Crystal & Symmetry & Functional & Mean distance from the Sn site to its first shell of neighbours [Å] \\
\hline
Sn4S7Te & Pm & r2SCAN+D3(BJ) & 2.597 \\